## kamiokite (Fe$_{2}$Mo$_{3}$O$_{8}$)
DFT-r2SCAN results
volume of the unit cell (26 atoms): 287.0 Å³
volume per atom: 11.04 Å³

## CuBe$_{4}$O$_{5}$ (space group Imma)
DFT-HSE06 results
unit cell volume: 594.4 Å³
number of formula units Z: 8

## Ti$_{2}$V$_{2}$Mn$_{2}$FeCo (space group P4mm)
DFT-PBEsol results
unit-cell volume (8 atoms): 95.64 Å³
volume per atom: 11.95 Å³

## Nb$_{3}$VCr$_{2}$Co$_{2}$ (space group Fmm2)
DFT-PBEsol results
volume of the conventional unit cell (32 atoms): 431.4 Å³

## TiMoB$_{2}$ (space group Amm2)
DFT-r2SCAN results
unit cell volume (8 atoms): 82.08 Å³
volume per atom: 10.26 Å³

## K$_{3}$VO$_{3}$S (space group P2$_{1}$/m)
DFT-PBE results
cell volume (16 atoms): 417.1 Å³

## CaPbC$_{4}$N$_{4}$S$_{4}$ (space group C2)
DFT-HSE06 results
cell volume (Z = 2): 524.3 Å³

## Y$_{2}$NbS$_{5}$ (space group P1)
r2SCAN+rVV10 results
volume of the unit cell: 1423 Å³
number of atoms in the cell: 72
volume per atom: 19.76 Å³

## Ba$_{2}$AlNbO$_{6}$ (barium aluminum niobate) (space group Fm$\bar{3}$m)
DFT-HSE06 results
unit-cell volume: 502.4 Å³
number of atoms in the cell: 40
volume per atom: 12.56 Å³

## Bi$_{3}$PdTa$_{12}$O$_{36}$ (space group P1)
HSEsol results
volume of the conventional unit cell (52 atoms): 654.2 Å³

## Ag$_{2}$Hf(PO$_{4}$)$_{2}$ (space group P$\bar{3}$)
r2SCANh results
conventional cell volume (Z = 1): 183.6 Å³

## Ti$_{3}$Fe$_{8}$Sn (space group R3m)
DFT-r2SCAN results
unit cell volume (hexagonal axes): 489.6 Å³
number of atoms in the cell: 36